Simulation summary

compound	symmetry	functional	result
face-centered cubic rhenium	-	DFT (LDA)	cell volume 57.54 Å³; number of atoms in the cell 4
disilicon carbide	Fd3̄m	DFT (PBEsol)	cell volume V 523.8 Å³; number of atoms in the cell 48; volume per atom 10.91 Å³
TiMoN	I4₁md	optB88-vdW	cell volume (Z = 4) 145.9 Å³; volume per atom 12.16 Å³
Mg₂ZrTi₃O₁₀	Cm	SevenNet-0+D3(BJ) (machine-learned potential)	unit cell volume 384.8 Å³; number of formula units Z 2
Cu₂InBS₄	I4̄	DFT (r2SCAN)	cell volume 279.4 Å³; number of formula units Z 2; volume per atom 17.46 Å³
Mg₂Pt₄Pd₂B	I4/mmm	r²SCAN+rVV10	cell volume V (Z = 2) 260.3 Å³; volume per atom 14.46 Å³
Ta₃Nb₅Pb	Imm2	DFT (PBEsol)	cell volume V (18 atoms) 329.1 Å³
Mg₄ZnO₅	C2/m	MACE-MPA-0+D3(BJ) (machine-learned potential)	conventional cell volume 188.8 Å³; number of atoms in the cell 20; volume per atom 9.441 Å³